Computed values

Within r²SCAN, Ni16Zr6Si7 in No. 225 is found to have a superconducting temperature at other mu star (0.10) of 0.00 K and a superconducting temperature at other mu star (0.16) of 0.00 K.

Within r²SCAN, titanium(II) oxide (TiO) in No. 189 is found to have a superconducting temperature at other mu star (0.10) of 0.00 K and a superconducting temperature at other mu star (0.16) of 0.00 K.

Ga9Ru5La2 in No. 139 was studied in r²SCAN, where its superconducting temperature at other mu star (0.10) equals 0.00 K and its superconducting temperature at other mu star (0.16) equals 0.00 K.

W in Pm-3n was studied in r²SCAN, where its superconducting temperature at other mu star (0.10) equals 0.00 K and its superconducting temperature at other mu star (0.16) equals 0.00 K.

Within r²SCAN, Sn2Rh2Ba in No. 139 is found to have a superconducting temperature at other mu star (0.10) of 0.00 K and a superconducting temperature at other mu star (0.16) of 0.00 K.

Pd6Sn2As in P-62m was studied in r²SCAN, where its superconducting temperature at other mu star (0.10) equals 0.00 K and its superconducting temperature at other mu star (0.16) equals 0.00 K.

trigonal strontium digermanide was studied in r²SCAN, where its superconducting temperature at other mu star (0.10) equals 0.00 K and its superconducting temperature at other mu star (0.16) equals 0.00 K.

Cu2ZrIn in Fm-3m was studied in r²SCAN, where its superconducting temperature at other mu star (0.10) equals 0.10 K and its superconducting temperature at other mu star (0.16) equals 0.00 K.

Within PBEsol + spin-orbit coupling, Cu3Au-type Pt3Zr is found to have a superconducting temperature at other mu star (0.10) of 0.00 K and a superconducting temperature at other mu star (0.16) of 0.00 K.

Within r²SCAN, GaZr3C in No. 63 is found to have a superconducting temperature at other mu star (0.10) of 1.4 K and a superconducting temperature at other mu star (0.16) of 0.29 K.

Within r²SCAN, Zn11Sr in No. 141 is found to have a superconducting temperature at other mu star (0.10) of 0.00 K and a superconducting temperature at other mu star (0.16) of 0.00 K.

Within r²SCAN, Ir3VCa2 in No. 194 is found to have a superconducting temperature at other mu star (0.10) of 1.4 K and a superconducting temperature at other mu star (0.16) of 0.33 K.

Mo2CoB2 in Immm was studied in r²SCAN, where its superconducting temperature at other mu star (0.10) equals 0.57 K and its superconducting temperature at other mu star (0.16) equals 0.00 K.